Computed values

## FeLiP [P4/nmm]
PET-OMat-S (machine-learned potential) results
volume of the unit cell (6 atoms): 79.80 Å³

## ZrTe4 [P4/mcc]
r²SCAN+rVV10 results
volume of the unit cell (10 atoms): 315.2 Å³
volume per atom: 31.52 Å³